Q: What does DFT-PBEsol give for Cl1 Mg1 P1 Sr1 [#156]?
A: The volume of the unit cell is 105.0 Å³ and the number of formula units Z is 1.

Task: estimate the DFT-PBEsol result for CsRh4Ge3 [P4/mmm].
Answer: volume of the unit cell 165.5 Å³, number of formula units Z 1 and volume per atom 20.69 Å³

Q: What does EAM (force field) give for Fe1 Ni2 Pt1 [#10]?
A: The volume of the unit cell (4 atoms) is 46.42 Å³.

Task: estimate the MACE-MPA-0 (machine-learned potential) result for scandia [#164].
Answer: volume of the unit cell (5 atoms) 56.28 Å³

Task: estimate the DFT-PBEsol result for C1 Ge1 Y3 [#63].
Answer: volume of the unit cell (20 atoms) 428.5 Å³

Q: What does r²SCAN+U give for Cr1 O4 Sc1 [#141]?
A: The volume of the unit cell (Z = 4) is 278.2 Å³ and the volume per atom is 11.59 Å³.

Task: estimate the DFT-r2SCAN result for PdCrTiO6 [P42nm].
Answer: volume of the unit cell (18 atoms) 182.9 Å³ and volume per atom 10.16 Å³

Q: What does r²SCAN+U give for Fe1 K2 Np3 O12 [#2]?
A: The volume of the unit cell is 315.9 Å³ and the number of atoms in the cell is 18.

Q: What does rVV10 give for hexagonal palladium silicide?
A: The volume of the unit cell (9 atoms) is 132.8 Å³.

Task: estimate the DFT-PBEsol result for Cd2 S1 Se1 [#31].
Answer: volume of the unit cell 209.9 Å³ and number of formula units Z 2

Q: What does r²SCAN50 give for BaSr2NiS4 [C2/c] (remark: not the ground state)?
A: The volume of the unit cell is 847.4 Å³, the number of atoms in the cell is 32 and the volume per atom is 26.48 Å³.

Task: estimate the SevenNet-l3i5 (machine-learned potential) result for Au2O3 [Fdd2].
Answer: volume of the unit cell (40 atoms) 562.2 Å³